{"formula": "Ti2HfN2", "sg": "Immm", "case": "(010)-oriented surface", "xc": "DFT-r2SCAN", "work function [eV]": 3.06}
{"formula": "Sn2Zn4Sc3", "sg": "C2/m", "xc": "DFT-r2SCAN", "mean Bader basin volume (Sc) [Å³]": 12.5, "mean Bader basin volume (Zn) [Å³]": 18.7, "mean Bader basin volume (Sn) [Å³]": 29.5}
{"formula": "NaK2H2F", "sg": "Cm", "case": "+1.2% (001) biaxial strain", "xc": "DFT-r2SCAN", "lowest optical phonon at the zone centre (negative if imaginary) [cm⁻¹]": -62.47, "mean electronic relative permittivity": 2.415, "long-wavelength refractive index (mean over directions)": 1.554}
{"formula": "Pd2NiAgO6", "sg": "C2/m", "xc": "DFT-r2SCAN", "mean spins with what they induce (Ni) [μB]": 1}